Computed values

With r2SCAN meta-GGA, we obtain for Ta11Ru (space group Immm) a plasma frequency of 6.02 eV, a rms Fermi velocity of 4.99 ×10⁵ m/s, a resistivity times mean free path of 7.21 ×10⁻¹⁶ Ω m², a lowest plasma frequency of 5.24 eV, a highest plasma frequency of 6.94 eV and a resistivity times mean free path along best axis of 5.49 ×10⁻¹⁶ Ω m².

Calculations on Mg3NiPd12 (space group P4/mmm) with r2SCAN meta-GGA yield a plasma frequency of 4.65 eV, a rms Fermi velocity of 3.49 ×10⁵ m/s, a resistivity times mean free path of 10.1 ×10⁻¹⁶ Ω m², a lowest plasma frequency of 4.33 eV, a highest plasma frequency of 4.80 eV and a resistivity times mean free path along best axis of 9.61 ×10⁻¹⁶ Ω m².

Calculations on WMo₆ (space group I4/mmm, tetragonal) with r2SCAN meta-GGA yield a plasma frequency of 7.80 eV, a rms Fermi velocity of 8.39 ×10⁵ m/s and a resistivity times mean free path of 7.27 ×10⁻¹⁶ Ω m².

With r2SCAN meta-GGA, we obtain for MgZrSn (space group Pnma, orthorhombic) a plasma frequency of 2.29 eV, a rms Fermi velocity of 3.45 ×10⁵ m/s, a resistivity times mean free path of 35.5 ×10⁻¹⁶ Ω m², a lowest plasma frequency of 1.94 eV, a highest plasma frequency of 2.50 eV and a resistivity times mean free path along best axis of 31.7 ×10⁻¹⁶ Ω m².